triclinic In8N4P2SbAs (P1); PET-MAD-S 1.6 (machine-learned potential); conventional cell volume 343.7 Å³; number of atoms in the cell 16
tetragonal YTl2O (P4/nmm); r2SCAN+rVV10; conventional cell volume 173.9 Å³; number of atoms in the cell 8; volume per atom 21.74 Å³
CaYSe2 (P4/mmm); hybrid DFT (HSE06); conventional cell volume 98.09 Å³; number of atoms in the cell 4
monoclinic LiMnCl6 (C2/m); rVV10; conventional cell volume (16 atoms) 354.0 Å³
orthorhombic Mn2FeNi3 (Pmmm); MEAM (force field); conventional cell volume 69.80 Å³; number of atoms in the cell 6; volume per atom 11.63 Å³
trigonal InAlB2N4 (P3m1); DFT (LDA); conventional cell volume 71.73 Å³; number of atoms in the cell 8
triclinic Cu2MgO4 (P-1); DFT (r2SCAN); conventional cell volume (7 atoms) 78.05 Å³
Ge3Si13 (Cm); DFT-PBE; conventional cell volume 674.6 Å³; number of formula units Z 2